formula, symmetry, system, method, remark, result
LaPtSn, No. 187, (112̄0) in-plane biaxial strain of -2.4%, HSEsol, -, lowest Γ-point phonon frequency excluding acoustic modes (imaginary reported as negative) 89.19 cm^-1
Ta2NbWRu2, Cmmm, +3% uniaxial strain along [001], DFT-HSE06, -, lowest Γ-point phonon frequency excluding acoustic modes (imaginary reported as negative) 98.30 cm^-1
CuAl₅, No. 164, -, DFT-r2SCAN, -, lowest Γ-point phonon frequency excluding acoustic modes (imaginary reported as negative) 82.93 cm^-1
Li2HfCl6, R-3, -1% uniaxial strain along [11-20], r2SCAN+D3(BJ), -, lowest Γ-point phonon frequency excluding acoustic modes (imaginary reported as negative) 91.20 cm^-1
Ga4AlBN6, R3, at 6 GPa, DFT-r2SCAN, -, lowest Γ-point phonon frequency excluding acoustic modes (imaginary reported as negative) 166.7 cm^-1
1T-SiTe₂, -, uniaxial strain ε = -2% along [112̄0], BEEF-vdW, -, lowest Γ-point phonon frequency excluding acoustic modes (imaginary reported as negative) 77.19 cm^-1
MgHg₃S₄, No. 156, under +4.5% shear between [11̄00] and [0001], DFT-HSE06, -, lowest Γ-point phonon frequency excluding acoustic modes (imaginary reported as negative) 24.20 cm^-1
BiSb₃P₄Te₄, No. 1, -, DFT (LDA), -, lowest Γ-point phonon frequency excluding acoustic modes (imaginary reported as negative) 24.21 cm^-1
Sr₂CrWO₆, No. 87, -, DFT-PBEsol, -, lowest Γ-point phonon frequency excluding acoustic modes (imaginary reported as negative) 21.80 cm^-1
MgAcSnBr, No. 166, -, rVV10, -, lowest Γ-point phonon frequency excluding acoustic modes (imaginary reported as negative) 33.60 cm^-1
ScGe, Cmcm, +3% shear strain between [001] and [100], PET-OMAD-S (machine-learned potential), -, lowest Γ-point phonon frequency excluding acoustic modes (imaginary reported as negative) 106.5 cm^-1
Y2LuAlO6, R-3, +2% biaxial strain in the (10-10) plane, DFT-PBEsol, -, lowest Γ-point phonon frequency excluding acoustic modes (imaginary reported as negative) 129.9 cm^-1; average high-frequency dielectric constant 4.279; long-wavelength refractive index n∞ averaged over polarisation directions 2.069
Be₃ZnSe₄, No. 215, at p = 7.5 GPa, DFT-PBEsol, -, lowest Γ-point phonon frequency excluding acoustic modes (imaginary reported as negative) 94.71 cm^-1
B2 TiRu, Pm-3m, +4.5% shear strain between [001] and [110], DFT-PBEsol, -, lowest Γ-point phonon frequency excluding acoustic modes (imaginary reported as negative) 217.7 cm^-1
AgLuZn, No. 189, -, SevenNet-l3i5 (machine-learned potential), doubtful: it relaxed to a cell whose proportions differ from the given one's by over 8%, lowest Γ-point phonon frequency excluding acoustic modes (imaginary reported as negative) 57.04 cm^-1
Pb₃ZnSeTe₃, No. 8, -, DFT-r2SCAN, -, lowest Γ-point phonon frequency excluding acoustic modes (imaginary reported as negative) 29.38 cm^-1
BaSiN₂, No. 64, -, DFT-PBEsol, -, "lowest Γ-point phonon frequency excluding acoustic modes (imaginary reported as negative) 73.75 cm^-1; lattice thermal conductivity at 300 K, averaged over x, y and z 6.603 W/(m·K); average κL at 300 K (isotopically pure) 6.641 W/(m·K)"
HfTiAu₂, No. 99, -, MACE-MPA-0 (machine-learned potential), -, lowest Γ-point phonon frequency excluding acoustic modes (imaginary reported as negative) 91.95 cm^-1
MgHg₂ZnS₄, No. 121, -, DFT-r2SCAN, -, lowest Γ-point phonon frequency excluding acoustic modes (imaginary reported as negative) 34.35 cm^-1
S, No. 154, under +1.2% shear between [11̄00] and [112̄0], r2SCAN+D3(BJ), -, lowest Γ-point phonon frequency excluding acoustic modes (imaginary reported as negative) 21.83 cm^-1
Ti3Al3Si2C4, P-3m1, -, DFT-PBEsol, -, lowest Γ-point phonon frequency excluding acoustic modes (imaginary reported as negative) 39.02 cm^-1
Ge3Si2C, I-4m2, -, PET-OMAD-S (machine-learned potential), -, lowest Γ-point phonon frequency excluding acoustic modes (imaginary reported as negative) 90.27 cm^-1
ReO3-type WO₃, -, -, DFT-PBEsol, -, lowest Γ-point phonon frequency excluding acoustic modes (imaginary reported as negative) -249.4 cm^-1
NbP₂, No. 12, "+1% (001) biaxial strain, out-of-plane dimension fixed", DFT-PBEsol, -, lowest Γ-point phonon frequency excluding acoustic modes (imaginary reported as negative) 162.6 cm^-1